Simulation summary

HSE06 + SOC predicts that CuHg$_2$InS$_4$ (Pmn2$_1$, No. 31) has a undoped carriers of each sign (600 K) of 1.5e+16 per cm³ and a undoped carriers of each sign (900 K) of 3.4e+17 per cm³.

r2SCAN+rVV10 gives FeP$_2$(010) on RuAl$_2$(111), coincidence cell 3 a work of separation of 2.48 J/m², a shortest distance across of 2.36 Å and an interface dipole of 1.06 eV.

MS1 gives NbNi2 (Immm) (+3.6% biaxial strain in the (001) plane, other dimensions held) a density of states within about 0.2 eV of the Fermi level of 0.729 states/eV per atom, a mean Fermi velocity of 3.502 10⁵ m/s, an energy relative to the unstrained cell of 45.13 meV/atom and a mean in-plane stress, positive in tension of 14.72 GPa.

r2SCAN predicts that MnNi$_4$Zn (C2/m, No. 12) has a calculated band gap of 0.00 eV.

HSE06 gives Ru substituting for Al in B2 RhAl (Pm-3m) (12.5% Ru) (remark: doubtful) a net spin moment of the cell of 4.168 μB.

r2SCAN gives RbBa2Bi2O7 (I4mm) a nearest neighbours (Bi–O) of 2.07 Å, a nearest neighbours (Ba–O) of 2.55 Å and a nearest neighbours (Rb–O) of 2.72 Å.

r2SCAN predicts that Rh2Pd3 (R-3m) (-0.8% uniaxial strain along [1-100]) has a lattice constant a of 2.726 Å, a lattice constant c of 33.48 Å, a density of 12.07 g/cm³, a mean distance to the nearest neighbour of 2.686 Å, a shortest distance from Pd to its first shell of neighbours of 2.726 Å and a longest distance from Pd to its first shell of neighbours of 2.789 Å.

r2SCAN gives NiSbAs (Pmn21) an absorption of a small sphere in water (400 to 700 nm) of 9.9 μm²/μm³ and an absorption of a small sphere in water (700 to 1350 nm) of 3.8 μm²/μm³.

PBEsol+D3 predicts that CdHgSe2 (Cm) (remark: doubtful: this method may have relaxed the cell to another structure than the given one) has a lowest optical phonon at the zone centre (negative if imaginary) of 13.62 cm⁻¹.

HSE06 gives the (0 1 0) surface of monocalcium aluminate (CaAl$_2$O$_4$) (P2$_1$/m, No. 11) (5.7 Å film) a calculated smallest direct gap of 5.185 eV.

r2SCAN gives Zr$_8$AgAuIn$_2$ (C2/m, No. 12) (+2% biaxial strain in the (001) plane) a longest distance from Zr to its first shell of neighbours of 3.196 Å and a strain normal to the (001) plane of -2.466 %.

r2SCAN predicts that SrGeS2 (Pm) has a refractive indices for light polarised (at θ = 15° from z and φ = 0° from x) of 2.528, a refractive indices for light polarised (at θ = 75° from z and φ = 180° from x) of 2.698 and a refractive indices for light polarised (along b) of 3.177.

r2SCAN+U gives Ba$_3$CaMo$_2$O$_9$ (C2, No. 5) an electron density of states mass of 4.5 m_e, an effective density of conduction states at 300 K of 2.4e+20 per cm³, a distance to the next conduction band of its spin of 0.33 eV, a hole mass of 3.5 m_e, a hole density of states mass of 3.0 m_e and an effective density of valence states at 300 K of 1.3e+20 per cm³.

r2SCAN with HSE06 band edges predicts that the interface between Pd$_3$B and AlN(10-10) (remark: this method failed its lab check) has an electron barrier of 3.08 eV and a hole barrier of 2.53 eV.

r2SCAN predicts that Ba$_5$Ta$_2$W$_2$O$_{13}$ (Cmcm, No. 63) has a volume of 14.4 Å³/atom.

r2SCAN+rVV10 gives SrBi$_5$O$_9$ (P1, No. 1) a shear modulus of 26.1 GPa, a Young's modulus of 68.4 GPa, a Poisson ratio of 0.31, a density of 8.24 g/cm³, a hydrostatic bulk modulus of 58.9 GPa and a universal anisotropy index of 0.89.

r2SCAN predicts that HgCd$_4$O$_5$ (I4/m, No. 87) has a spin polarisation of the current, negative for the minority spin of 0.00 %, a lowest plasma frequency of any direction of 1.02 eV, a highest plasma frequency of any direction of 1.20 eV, a resistivity times mean free path of 199.6 10⁻¹⁶ Ω m², a resistivity times mean free path, along the best axis of 113.8 10⁻¹⁶ Ω m² and a resistivity times mean free path, along the worst axis of 320.7 10⁻¹⁶ Ω m².

r2SCAN+rVV10 gives BaLaAgCl6 (P-31c) an energy above hull of 118 meV/atom, a cohesive energy of 4.27 eV/atom and a density of 3.46 g/cm³.

r2SCAN+U+rVV10 shifted to the HSE06 gap gives TlMn$_2$Br$_6$ (P-31m, No. 162) a refractive index at 589 nm (across c) of 1.75 and a refractive index at 589 nm (along c) of 1.47.

HSE06 + SOC gives free carriers (electrons) in langasite-type La$_3$Ga$_5$ZrO$_{14}$ a Seebeck coefficient at 300 K (doping 1e+18 per cm³) of -386 μV/K, a Seebeck coefficient at 300 K (doping 1e+19 per cm³) of -197 μV/K and a Seebeck coefficient at 300 K (doping 1e+20 per cm³) of -61 μV/K.

BEEF-vdW gives USi (Pnma) a density of states within about 0.2 eV of the Fermi level of 1.696 states/eV per atom, a spin polarisation near the Fermi level of 40.19 % and a largest spin moment on one atom of 1.693 μB.

PBEsol gives HgSbP (P3m1, No. 156) an elastic Debye temperature of 172.2 K.

HSE06 gives a C–Hf defect pair (CO–HfSi) in alpha-quartz silica (remark: C_O–Hf_Si(-1) has rearranged away from the named sites) a net spin moment (charge -1) of 1 μB.

r2SCAN+rVV10 predicts that Ag$_3$Br$_4$ (I4$_1$/amd, No. 141) has a field gradient Vzz (Br) of -15.7 ×10²¹ V/m², a field gradient's asymmetry (Br) of 0.63, a quadrupole coupling size (Br) of 118 MHz and a highest NQR line (Br) of 62.5 MHz.